Simulation summary

When Cu1 Ni2 Pt2 [Immm, orthorhombic] is calculated with r²SCAN, the sizes of spin moments (with spin-orbit coupling, Ni) is 0.88 μB, the sizes of spin moments (with spin-orbit coupling, Pt) is 0.27 μB and the net spin moment (with spin-orbit coupling) is 2.16 μB per formula unit. We ran r2SCAN+rVV10 on AgFe2GaTe4 [I-42m] and found that its sizes of spin moments (with spin-orbit coupling, Fe) is 3.26 μB. When B1 Co1 Ta1 [Pnma, orthorhombic] is calculated with r²SCAN, the sizes of spin moments (with spin-orbit coupling, Co) is 0.25 μB and the net spin moment (with spin-orbit coupling) is 0.27 μB per formula unit. When Cs2 Ir1 K2 O4 [C2/m, monoclinic] is calculated with r²SCAN, the sizes of spin moments (with spin-orbit coupling, Ir) is 1.11 μB and the sizes of spin moments (with spin-orbit coupling, O) is 0.27 μB. We ran r²SCAN on C2 I1 Pu2 [C2/c, monoclinic] and found that its sizes of spin moments (with spin-orbit coupling, Pu) is 4.11 μB. We ran r²SCAN on Fe1 Ni1 Pt2 [I4/mmm, tetragonal] and found that its sizes of spin moments (with spin-orbit coupling, Fe) is 3.39 μB, its sizes of spin moments (with spin-orbit coupling, Ni) is 0.90 μB, its sizes of spin moments (with spin-orbit coupling, Pt) is 0.40 μB and its net spin moment (with spin-orbit coupling) is 4.91 μB per formula unit. We ran r²SCAN on GdCuSnSe3 [Cmcm] and found that its sizes of spin moments (with spin-orbit coupling, Gd) is 6.96 μB. When Fe3 W1 [Immm, orthorhombic] is calculated with r²SCAN, the sizes of spin moments (with spin-orbit coupling, W) is 0.49 μB and the net spin moment (with spin-orbit coupling) is 6.20 μB per formula unit. We ran r2SCAN+U+rVV10 on Tl2CaMnBr6 [R-3] and found that its sizes of spin moments (with spin-orbit coupling, Mn) is 4.55 μB. We ran r2SCAN+rVV10 on As6 Ce2 Pu1 Sr3 [C2/m, monoclinic] and found that its sizes of spin moments (with spin-orbit coupling, Pu) is 4.13 μB. When Cr2 Mn1 N1 Sn1 [P4/mmm, tetragonal] is calculated with r²SCAN, the sizes of spin moments (with spin-orbit coupling, Cr) is 2.66 μB and the sizes of spin moments (with spin-orbit coupling, Mn) is 3.35 μB. When Ba3 Ca1 Ir2 O9 [P-3m1, trigonal] is calculated with r²SCAN, the sizes of spin moments (with spin-orbit coupling, Ir) is 0.73 μB. When O1 P1 Pu1 Si1 [Pmc2$_1$, orthorhombic] is calculated with r²SCAN, the sizes of spin moments (with spin-orbit coupling, Pu) is 4.55 μB. When Cs1 O6 Pa2 [Fd-3m, cubic] is calculated with r²SCAN, the sizes of spin moments (with spin-orbit coupling, O) is 0.00 μB and the net spin moment (with spin-orbit coupling) is 0.00 μB per formula unit. We ran r²SCAN on Ga4 Ir2 Mn1 [R-3m, rhombohedral] and found that its sizes of spin moments (with spin-orbit coupling, Mn) is 3.63 μB and its net spin moment (with spin-orbit coupling) is 3.44 μB per formula unit. We ran r2SCAN+rVV10 on FrEuBi [P4/nmm] and found that its sizes of spin moments (with spin-orbit coupling, Eu) is 6.93 μB.